First-principles data

At the r2SCAN level, Cu2GaAlS4 (space group I-4) shows a volume of the unit cell of 295.8 Å³ and a number of formula units Z of 2.
According to rev-vdW-DF2, Li3ScMo2Rh6 (space group Immm) has a volume of the unit cell (24 atoms) of 333.4 Å³ and a volume per atom of 13.89 Å³.
At the WC level, LiMg2Tl (space group Fm-3m) shows a unit cell volume of 329.9 Å³ and a number of atoms in the cell of 16.
According to rev-vdW-DF2, Mo4Se7S (space group R3m) has a unit cell volume (hexagonal axes) of 729.9 Å³ and a number of formula units Z of 3.
At the r2SCAN level, Ag4AlInGa2S8 (space group C2/m) shows a cell volume of 675.2 Å³, a number of formula units Z of 2 and a volume per atom of 21.10 Å³.
According to PET-OMat-S (machine-learned potential), Zr2AgAl2 (space group P4/mbm) has a volume of the unit cell (10 atoms) of 192.9 Å³.
According to N12, InAlSb2 (space group P3m1) has a volume of the conventional unit cell of 126.2 Å³ and a number of formula units Z of 1.
According to r2SCAN, Ca2C3 (space group C2/m) has a unit cell volume (10 atoms) of 145.7 Å³ and a volume per atom of 14.57 Å³.
At the r2SCAN level, Pd8In2Sn (space group Immm) shows a cell volume (22 atoms) of 372.5 Å³.
According to r2SCAN, LaNiCuSi2 (space group P4/nmm) has a unit cell volume (Z = 2) of 165.0 Å³.
According to HSE06, Nb4PdIn (space group P2/m) has a unit cell volume (6 atoms) of 106.3 Å³.
According to MACE-MPA-0 (machine-learned potential), Ag2HgSiS4 (space group Pmn21) has a conventional cell volume of 370.9 Å³, a number of atoms in the cell of 16 and a volume per atom of 23.18 Å³.
At the r2SCAN level, Ba3InN (space group P4/mbm) shows a unit cell volume (Z = 2) of 350.8 Å³.
According to HSE06, Au7Cu (space group Fmmm) has a volume of the unit cell of 543.1 Å³, a number of formula units Z of 4 and a volume per atom of 16.97 Å³.
According to r2SCAN+rVV10, GaSnSbSe5 (space group P-1) has a conventional cell volume (Z = 4) of 855.7 Å³ and a volume per atom of 26.74 Å³.
According to PBEsol, HfPt2Cu (space group Pmmn) has a cell volume (8 atoms) of 121.4 Å³.
At the HSE06 level, Ga2SnTe (space group P-4m2) shows a cell volume V (4 atoms) of 120.9 Å³.
At the r2SCAN+rVV10 level, P (space group Pm-3m) shows a unit cell volume of 14.32 Å³ and a number of atoms in the cell of 1.
According to r2SCAN, ScAgSe2 (space group P212121) has a unit cell volume of 358.0 Å³, a number of formula units Z of 4 and a volume per atom of 22.38 Å³.
At the r2SCAN+rVV10 level, In5Sn2Bi5 (space group C2/m) shows a unit-cell volume (Z = 2) of 691.9 Å³.
According to optB88-vdW, PtPdTeSe3 (space group Pc) (remark: doubtful: it relaxed to a cell whose proportions differ from the given one's by over 8%) has a unit-cell volume (12 atoms) of 294.3 Å³.
At the PBEsol level, Hf2Zr4GaSb2 (space group Amm2) shows a cell volume of 379.2 Å³ and a number of formula units Z of 2.
At the r2SCAN+rVV10 level, BaSe (space group Cmcm) shows a unit cell volume of 267.2 Å³ and a number of formula units Z of 4.
According to HSE06, CuInSSe (space group Cc) has a volume of the conventional unit cell (16 atoms) of 370.2 Å³.
At the PBE level, Ca2ZrSnO6 (space group P21/c) shows a cell volume (Z = 2) of 259.4 Å³.
According to MACE-MPA-0 (machine-learned potential), ilmenite-type CaSnO3 has a volume of the unit cell (hexagonal axes, 30 atoms) of 415.6 Å³ and a volume per atom of 13.85 Å³.
At the r2SCAN level, NiAs-type AlAs (space group P63/mmc) shows a cell volume of 72.28 Å³ and a number of atoms in the cell of 4.
At the MACE-MPA-0 (machine-learned potential) level, pyrite-type NiS2 shows a unit cell volume of 176.9 Å³, a number of atoms in the cell of 12 and a volume per atom of 14.74 Å³.
According to B3LYP, Bi4Ge3O12 (space group I-43d) has a cell volume (76 atoms) of 1243 Å³.
At the r2SCAN-L level, Hg3Zn3Se5Te (space group P3m1) shows a conventional cell volume (12 atoms) of 330.8 Å³.
At the MACE-MPA-0+D3(BJ) (machine-learned potential) level, ordered Sn0.5Si0.5O2 (space group Cmmm) shows a volume of the unit cell of 120.6 Å³ and a number of atoms in the cell of 12.
At the r2SCAN+rVV10 level, SrPdGe3 (space group I4mm) shows a unit cell volume of 203.9 Å³ and a number of formula units Z of 2.